At the LDA level, Ge₃Si (P-4m2, #115) (at 8 gigapascals) shows a calculated electronic band gap of 0.29 eV.

At the HSE06 level, Cu₂Cr₃NbS₈ (P222₁, #17) shows a calculated electronic band gap of 0.00 eV.

At the r2SCAN level, MnRuPtZn (F-43m, #216) shows an ε_2 at 0.5 eV excluding the intraband (Drude) term of 57, an ε_2 at 0.75 eV excluding the intraband (Drude) term of 48, an ε_2 at 1 eV excluding the intraband (Drude) term of 43, an ε_2 at 1.25 eV excluding the intraband (Drude) term of 40, an ε_2 at 1.5 eV excluding the intraband (Drude) term of 31 and an ε_2 at 2 eV excluding the intraband (Drude) term of 26.

According to r2SCAN, TaAuAl₂ (P4/mmm, #123) has an ε_2 at 0.5 eV excluding the intraband (Drude) term of 28, an ε_2 at 0.75 eV excluding the intraband (Drude) term of 22, an ε_2 at 1 eV excluding the intraband (Drude) term of 19, an ε_2 at 1.25 eV excluding the intraband (Drude) term of 16, an ε_2 at 1.5 eV excluding the intraband (Drude) term of 17 and an ε_2 at 2 eV excluding the intraband (Drude) term of 14.